Calculated properties

We ran r2SCAN+rVV10 on EuYb2SbBr3 in P4/mmm and found that its Eu-5d N(EF) per eV per Eu atom is 0.015, its Eu-4f N(EF) per eV per Eu atom is 0.037, its Yb-5d N(EF) per eV per Yb atom is 0.011, its Yb-4f N(EF) per eV per Yb atom is 0.28, its Sb-5s N(EF) per eV per Sb atom is 0.00 and its Sb-5p N(EF) per eV per Sb atom is 0.011.
When Sc2Ir5Si3 in Cmc2_1 is calculated with r²SCAN, the Sc-3d N(EF) per eV per Sc atom is 0.29, the Ir-5d N(EF) per eV per Ir atom is 0.18 and the Si-3p N(EF) per eV per Si atom is 0.10.
When La2Pd4GeAs3 in P-4m2 is calculated with r²SCAN, the As-4p N(EF) per eV per As atom is 0.35.
We ran r²SCAN on Zr3Fe5P4 in Pm and found that its Zr-4d N(EF) per eV per Zr atom is 0.35, its Fe-3d N(EF) per eV per Fe atom is 0.69 and its P-3p N(EF) per eV per P atom is 0.069.
We ran r²SCAN on Ti3V2Ga6 in Pmmn and found that its Ti-3d N(EF) per eV per Ti atom is 1.14, its V-3d N(EF) per eV per V atom is 0.99, its Ga-4s N(EF) per eV per Ga atom is 0.016 and its Ga-4p N(EF) per eV per Ga atom is 0.16.
We ran r²SCAN on Mg2Ir5Si3 in Cmc2_1 and found that its Ir-5d N(EF) per eV per Ir atom is 0.48 and its Si-3p N(EF) per eV per Si atom is 0.19.
We ran r²SCAN on Nb3Si in I-4 and found that its Nb-4d N(EF) per eV per Nb atom is 0.78 and its Si-3p N(EF) per eV per Si atom is 0.12.
We ran r²SCAN on LiMgPb2 in P4/mmm and found that its Pb-6s N(EF) per eV per Pb atom is 0.054 and its Pb-6p N(EF) per eV per Pb atom is 0.53.
We ran r²SCAN on YPtAsO in P4/nmm and found that its Y-4d N(EF) per eV per Y atom is 0.17, its Pt-5d N(EF) per eV per Pt atom is 0.51, its As-4s N(EF) per eV per As atom is 0.014, its As-4p N(EF) per eV per As atom is 0.59 and its O-2p N(EF) per eV per O atom is 0.054.
When Ba4LaMg5 in P4/mmm is calculated with r²SCAN, the Ba-5d N(EF) per eV per Ba atom is 1.01, the La-5d N(EF) per eV per La atom is 1.30 and the La-4f N(EF) per eV per La atom is 0.12.
When Sc12TiIn3 in P4/mmm is calculated with r²SCAN, the Sc-3d N(EF) per eV per Sc atom is 0.71, the Ti-3d N(EF) per eV per Ti atom is 0.67, the In-5s N(EF) per eV per In atom is 0.005 and the In-5p N(EF) per eV per In atom is 0.19.
We ran r2SCAN+rVV10 on La2BiSb in R-3m and found that its La-5d N(EF) per eV per La atom is 0.070, its La-4f N(EF) per eV per La atom is 0.019, its Bi-6s N(EF) per eV per Bi atom is 0.00, its Bi-6p N(EF) per eV per Bi atom is 0.070, its Sb-5s N(EF) per eV per Sb atom is 0.00 and its Sb-5p N(EF) per eV per Sb atom is 0.058.
We ran r²SCAN on LaAgGa3 in I4mm and found that its La-5d N(EF) per eV per La atom is 0.50, its La-4f N(EF) per eV per La atom is 0.084, its Ag-4d N(EF) per eV per Ag atom is 0.053, its Ga-4s N(EF) per eV per Ga atom is 0.051 and its Ga-4p N(EF) per eV per Ga atom is 0.23.
When Rb2UOs3O12 in C2 is calculated with r²SCAN, the U-6d N(EF) per eV per U atom is 0.044, the U-5f N(EF) per eV per U atom is 0.33, the Os-5d N(EF) per eV per Os atom is 0.98 and the O-2p N(EF) per eV per O atom is 0.20.
When La3Sb2Te in P-3m1 is calculated with r2SCAN+rVV10, the La-5d N(EF) per eV per La atom is 0.50, the La-4f N(EF) per eV per La atom is 0.086, the Sb-5s N(EF) per eV per Sb atom is 0.002, the Sb-5p N(EF) per eV per Sb atom is 0.076, the Te-5s N(EF) per eV per Te atom is 0.003 and the Te-5p N(EF) per eV per Te atom is 0.049.
We ran r²SCAN on YGeSe in I4/mmm and found that its Y-4d N(EF) per eV per Y atom is 0.38, its Ge-4s N(EF) per eV per Ge atom is 0.035, its Ge-4p N(EF) per eV per Ge atom is 0.48 and its Se-4p N(EF) per eV per Se atom is 0.078.
We ran r²SCAN on MgPtIn in P-62m and found that its Pt-5d N(EF) per eV per Pt atom is 0.16, its In-5s N(EF) per eV per In atom is 0.092 and its In-5p N(EF) per eV per In atom is 0.46.
When YNiIn4 in Cmcm is calculated with r²SCAN, the Y-4d N(EF) per eV per Y atom is 0.50, the Ni-3d N(EF) per eV per Ni atom is 0.30, the In-5s N(EF) per eV per In atom is 0.049 and the In-5p N(EF) per eV per In atom is 0.18.
We ran r²SCAN on ScMn2CP in Cmcm and found that its Sc-3d N(EF) per eV per Sc atom is 0.17, its Mn-3d N(EF) per eV per Mn atom is 0.44, its C-2p N(EF) per eV per C atom is 0.034 and its P-3p N(EF) per eV per P atom is 0.034.
We ran r²SCAN on Nb4VW5 in P4/mmm and found that its Nb-4d N(EF) per eV per Nb atom is 0.44, its V-3d N(EF) per eV per V atom is 0.85 and its W-5d N(EF) per eV per W atom is 0.57.
When NiIrO4 in Cmmm is calculated with r2SCAN+U, the Ni-3d N(EF) per eV per Ni atom is 0.061, the Ir-5d N(EF) per eV per Ir atom is 0.60 and the O-2p N(EF) per eV per O atom is 0.21.
We ran r²SCAN on Mg4ZnIn3 in P4/mmm and found that its Zn-3d N(EF) per eV per Zn atom is 0.005, its In-5s N(EF) per eV per In atom is 0.092 and its In-5p N(EF) per eV per In atom is 0.40.
We ran r²SCAN on ScTi3Ir4 in P4/mmm and found that its Sc-3d N(EF) per eV per Sc atom is 0.84, its Ti-3d N(EF) per eV per Ti atom is 1.23 and its Ir-5d N(EF) per eV per Ir atom is 0.34.
When Gd2YMg3Pd2Au in Amm2 is calculated with r²SCAN, the Gd-5d N(EF) per eV per Gd atom is 1.23, the Gd-4f N(EF) per eV per Gd atom is 0.058, the Y-4d N(EF) per eV per Y atom is 1.22, the Pd-4d N(EF) per eV per Pd atom is 0.12 and the Au-5d N(EF) per eV per Au atom is 0.064.
We ran r²SCAN on FeNi5 in Amm2 and found that its Fe-3d N(EF) per eV per Fe atom is 0.42 and its Ni-3d N(EF) per eV per Ni atom is 1.07.
When Sr3TiIrO7 in I4mm is calculated with r²SCAN, the Sr-4d N(EF) per eV per Sr atom is 0.022, the Ti-3d N(EF) per eV per Ti atom is 0.004, the Ir-5d N(EF) per eV per Ir atom is 1.09 and the O-2p N(EF) per eV per O atom is 0.10.
We ran r²SCAN on Ta6Mn5Co in Immm and found that its Ta-5d N(EF) per eV per Ta atom is 0.18, its Mn-3d N(EF) per eV per Mn atom is 0.23 and its Co-3d N(EF) per eV per Co atom is 0.17.
We ran r²SCAN on La5InAl2 in I4/mcm and found that its La-5d N(EF) per eV per La atom is 0.77, its La-4f N(EF) per eV per La atom is 0.083, its In-5s N(EF) per eV per In atom is 0.016, its In-5p N(EF) per eV per In atom is 0.63 and its Al-3p N(EF) per eV per Al atom is 0.49.
We ran r2SCAN+rVV10 on Bi4Te5Se in C2/m and found that its Bi-6s N(EF) per eV per Bi atom is 0.007, its Bi-6p N(EF) per eV per Bi atom is 0.006, its Te-5s N(EF) per eV per Te atom is 0.001, its Te-5p N(EF) per eV per Te atom is 0.059 and its Se-4p N(EF) per eV per Se atom is 0.006.
We ran r²SCAN on Ti2GaB2 in Cmmm and found that its Ti-3d N(EF) per eV per Ti atom is 0.66, its Ga-4s N(EF) per eV per Ga atom is 0.007, its Ga-4p N(EF) per eV per Ga atom is 0.12 and its B-2p N(EF) per eV per B atom is 0.048.
We ran r²SCAN on BaMgAuAl2 in Imm2 and found that its Ba-5d N(EF) per eV per Ba atom is 0.81, its Au-5d N(EF) per eV per Au atom is 0.068 and its Al-3p N(EF) per eV per Al atom is 0.53.
When CaRhIr in Imma is calculated with r²SCAN, the Ca-3d N(EF) per eV per Ca atom is 0.087, the Rh-4d N(EF) per eV per Rh atom is 1.13 and the Ir-5d N(EF) per eV per Ir atom is 1.14.